Formula	Space group	Theory	Unit cell volume [Å³]	Number of atoms in the cell
Ni3Si4	C2/m	DFT (PBEsol)	173.8	14